Calculated properties

Formula  Space group  Method  Mean hole mass within the layers [mₑ]
ScOI  P4/nmm  r²SCAN+rVV10  0.40